| Compound | Space group | Method | Result |
|---|---|---|---|
| chalcopyrite magnesium silicon arsenide | - | HSE06 | volume of the conventional unit cell (16 atoms) 374.4 Å³ |
| ZrGeSeTe$_3$ | Cmc2$_1$, orthorhombic | r²SCAN+D3(BJ) | volume of the conventional unit cell (Z = 4) 697.2 Å³; volume per atom 29.05 Å³ |
| Ge$_7$S$_5$Se$_2$ | C2/m, monoclinic | PBEsol | volume of the conventional unit cell 552.2 Å³; number of formula units Z 2 |
| RuRh | P$\bar{6}$m2, hexagonal | PBEsol | volume of the conventional unit cell 26.82 Å³; number of atoms in the cell 2 |
| Y$_2$Pt$_3$CuGa$_4$ | P$\bar{4}$m2, tetragonal | r2SCAN | volume of the conventional unit cell (10 atoms) 180.9 Å³; volume per atom 18.09 Å³ |
| Mn$_2$FeCo$_2$Ni$_7$ | Pm, monoclinic | r2SCAN | volume of the conventional unit cell (Z = 1) 133.9 Å³ |
| Ti$_4$V$_4$C$_3$N | I4mm, tetragonal | HISS | volume of the conventional unit cell 266.8 Å³; number of atoms in the cell 24; volume per atom 11.12 Å³ |
| Cr$_3$Os$_5$B$_2$ | P4/mbm, tetragonal | PBE | volume of the conventional unit cell (20 atoms) 248.2 Å³; volume per atom 12.41 Å³ |
| Ca$_8$AuSn$_2$ | C2/m, monoclinic | r2SCAN | volume of the conventional unit cell (22 atoms) 705.1 Å³; volume per atom 32.05 Å³ |
| antifluorite lithium sulfide | - | PBE+D3(BJ) | volume of the conventional unit cell (Z = 4) 177.2 Å³; volume per atom 14.77 Å³ |
| YZn$_2$Ga$_2$ | I4/mmm, tetragonal | r2SCAN | volume of the conventional unit cell 179.3 Å³; number of formula units Z 2 |
| HfZrSe$_4$ | P$\bar{3}$m1, trigonal | LDA | volume of the conventional unit cell (6 atoms) 139.8 Å³; volume per atom 23.30 Å³ |
| rhenium trioxide (ReO$_3$) | P6$_3$22, hexagonal | PBEsol | volume of the conventional unit cell (8 atoms) 90.45 Å³; volume per atom 11.31 Å³ |
| Si$_2$CAs$_4$ | Aea2, orthorhombic | r2SCAN | volume of the conventional unit cell (Z = 4) 678.2 Å³ |
| SrGa2O4 | P21 | r2SCAN | volume of the conventional unit cell (28 atoms) 404.9 Å³; volume per atom 14.46 Å³ |
| Sr$_3$Au$_3$Zn$_8$ | C2/m, monoclinic | r2SCAN | volume of the conventional unit cell (Z = 2) 564.2 Å³ |
| La$_3$PBr$_3$ | I4$_1$32, cubic | r2SCAN | volume of the conventional unit cell 1766 Å³; number of atoms in the cell 56 |
| selenium (Se) | P3$_1$21, trigonal | LDA | volume of the conventional unit cell 68.36 Å³; number of atoms in the cell 3 |
| PtICl | Pc | r²SCAN+D4 | volume of the conventional unit cell 164.9 Å³; number of atoms in the cell 6 |
| Li$_3$CrU$_2$S$_6$ | P$\bar{1}$, triclinic | r2SCAN | volume of the conventional unit cell 239.5 Å³; number of atoms in the cell 12; volume per atom 19.96 Å³ |
| PtCu | Pm$\bar{3}$m, cubic | PBEsol | volume of the conventional unit cell (Z = 1) 26.35 Å³ |
| Y$_2$Zn$_3$P$_4$ | P3m1, trigonal | r2SCAN | volume of the conventional unit cell (9 atoms) 180.5 Å³ |
| MgTiCl$_6$ | R$\bar{3}$, rhombohedral | r²SCAN+rVV10 | volume of the conventional unit cell (hexagonal axes) 527.5 Å³; number of formula units Z 3 |
| Ag | Fm-3m | EAM (force field) | volume of the conventional unit cell 68.43 Å³; number of atoms in the cell 4 |